Computed values

| Compound | Symmetry | Case | Functional | Result |
|---|---|---|---|---|
| Au1 Bi1 | - | (10-10)-oriented slab, ca. 12 Å thick, outermost bismuth exchanged for antimony | PBEsol | nearest-neighbor distance averaged over all atoms 2.821 Å; thickness between the outermost atoms 9.882 Å; distance from a substituent to the closest unsubstituted atom of the slab 2.842 Å |
| Na2 O1 Sb2 Ti2 | I4/mmm | - | r2SCAN | zz component of the O electric-field-gradient tensor in its principal axis system -2.01 ×10²¹ V/m²; asymmetry parameter η of the O EFG tensor 0.10; O quadrupolar coupling constant CQ (absolute value) 1.25 MHz; highest-frequency O NQR line 0.373 MHz |
| YInSe3 | R3m | - | HSE06 | computed energy gap 1.46 eV |
| Co1 Cu1 Ni2 | P4/mmm | lattice parameters set to CoPt2Cu values | r2SCAN | lowest ω_opt(Γ) (< 0 if imaginary) 95.41 cm^-1 |
| MoTaO4 | P2/m | - | r2SCAN+rVV10 | largest single-site spin moment (m_max) 2.501 Bohr magnetons |
| Ru2 Sc8 Zn1 | Imm2 | - | r2SCAN | magnetization M 0.00 μB per atom |
| I4 Mg1 Mn1 | C2/m | - | HSE06 | computed energy gap 3.62 eV |
| Ge1 Pt2 Si1 Ti2 | Pm | - | r2SCAN | volume 17.2 Å³/atom |
| Ga3Al2P5 | C2 | Sn substituting for P (site 3 of 3), 1 in 15 | r2SCAN | length of lattice vector a 12.33 Å; lattice parameter b 5.489 Å; cell length c 8.717 Å; avg. dopant–NN distance (4 neighbors) 2.568 Å; volume change per atom 2.554 % |
| In(101) on Mo5Si3(101) (W5Si3 structure) | - | - | r2SCAN+rVV10 | interface separation energy 2.36 J/m²; metal–substrate work of adhesion Wa (not exceeding 2σ_metal) 1.03 J/m²; contact angle θ 0 degrees; interfacial spacing d 1.86 Å |
| BaPdCu | P-6m2 | - | r2SCAN | computed energy gap 0.00 eV |
| titanite-type CaGe2O5 | C2/c | N dopant on an O site, Wyckoff position 8f (0.19, 0.44, 0.93) | r2SCAN with HSE06 band edges | emission FWHM at room temperature for electron capture in charge state 0 0.74 eV |